Simulation summary

According to r2SCAN, HfNi6Si (space group P4/mmm) has a total magnetic moment of 0.00 μB per formula unit.
At the MN15-L level, AlFe$_{2}$Hf (space group Fm-3m, No. 225) (remark: other calculations of this phase find no net moment) shows a total magnetic moment of 4.27 μB per formula unit.
According to r2SCAN+U+rVV10, iron dichloride (FeCl$_{2}$) (space group C2/m, No. 12) has a net magnetic moment of 0.00 μB/formula unit.
According to PBEsol, LuYIr2 (space group Fm-3m) has a total magnetic moment of 0.00 μB per formula unit.
At the r2SCAN level, N$_{8}$Na$_{5}$ (space group I4/mmm, No. 139) shows a total spin moment of 0.00 μB per formula unit.
According to vdW-DF2, VWS2Te2 (space group P3m1) (remark: another spin order may be lower) has a magnetic moment of 0.85 μB/formula unit.
According to r2SCAN+rVV10, calcite-type gallium orthoborate has a magnetic moment of 0.00 μB/formula unit.
According to PBE+U, Al$_{2}$Fe$_{2}$O$_{7}$Sr (space group C2/c, No. 15) has a total spin moment of 0.00 μB/formula unit.
According to r2SCAN, CrFe$_{3}$Ta$_{4}$ (space group P4/mmm, No. 123) has a net moment of 2.13 μB per formula unit.
At the r2SCAN+rVV10 level, La2Os2I (space group P-6m2) shows a total spin moment per formula unit of 0.00 μB.
According to PBE, AlPrSi (space group I4$_{1}$md, No. 109) (remark: 4f moments left out) has a magnetic moment of 0.00 μB per formula unit.
According to AM05, Zn5NiO6 (space group C2/m) (remark: another spin order may be lower) has a net moment of 2.00 μB per formula unit.
According to r2SCAN, 12R-Cs$_{2}$F$_{6}$FeNa (remark: the magnetic order is undecided) has a net moment of 0.00 μB per formula unit.
At the r2SCAN level, AsBHg$_{6}$O$_{7}$ (space group R3, No. 146) shows a total magnetic moment of 0.00 μB/formula unit.
At the r2SCAN+rVV10 level, Cu$_{4}$Ge$_{3}$O$_{12}$Si (space group Pmm2, No. 25) shows a magnetic moment of 0.00 μB per formula unit.
At the PBE level, CoFe$_{4}$Ni (space group Pm, No. 6) (remark: another spin order may be lower) shows a magnetic moment per formula unit of 12.22 μB.
According to HSE06, AuRbTe$_{3}$U (space group Cmcm, No. 63) (remark: other calculations of this phase find no net moment) has a total magnetic moment of 2.00 μB per formula unit.
According to r2SCAN, S$_{8}$Sc$_{2}$Y$_{5}$ (space group Immm, No. 71) has a total magnetic moment per formula unit of 0.00 μB.
At the r2SCAN level, Heusler InNi$_{2}$Sc shows a net magnetic moment of 0.00 μB per formula unit.
At the PBEsol+SOC level, USb2 (space group Pnma) (remark: another spin order may be lower) shows a magnetic moment per formula unit of 1.72 μB.
According to r2SCAN, Be$_{4}$Ni$_{5}$PdZn$_{3}$ (space group I4mm, No. 107) has a net magnetic moment of 0.00 μB/formula unit.
According to r2SCAN+U, BaFeO3 (space group R3m) has a magnetic moment per formula unit of 0.00 μB.
At the revPBE level, Ag$_{4}$Ir$_{3}$Pt (space group P-6m2, No. 187) (remark: another spin order may be lower) shows a total spin moment per formula unit of 1.09 μB.
According to r2SCAN, Cu$_{32}$GaGe$_{3}$Li$_{16}$Si$_{12}$ (space group Fmmm, No. 69) has a magnetic moment of 0.00 μB/formula unit.
At the PBE level, MgZnBe4N4 (space group R-3m) shows a net magnetic moment of 0.00 μB/formula unit.
According to r2SCAN, C$_{3}$SbScZr$_{3}$ (space group P6$_{3}$mc, No. 186) has a magnetic moment of 0.00 μB per formula unit.
At the HSE12s level, As$_{2}$GdNi$_{4}$ (space group P4$_{2}$/mnm, No. 136) (remark: other calculations of this phase find no net moment) shows a total magnetic moment of 9.92 μB/formula unit.
According to LDA, MnO$_{8}$Zn$_{6}$ (space group Fm-3m, No. 225) (remark: another spin order may be lower) has a total magnetic moment of 3.00 μB/formula unit.
At the r2SCAN+rVV10 level, C$_{9}$H$_{6}$CoN$_{6}$O$_{2}$ (space group C2/m, No. 12) shows a net magnetic moment of 3.00 μB per formula unit.
At the optB86b-vdW level, tellurium(IV) oxide (TeO$_{2}$) (space group I-42d, No. 122) shows a total spin moment per formula unit of 0.00 μB.
At the r2SCAN level, Be$_{2}$PdPt (space group P2$_{1}$, No. 4) shows a total magnetic moment of 0.00 μB per formula unit.
At the revPBE level, europium diselenide (EuSe$_{2}$) (space group I4/mcm, No. 140) shows a magnetic moment of 6.98 μB/formula unit.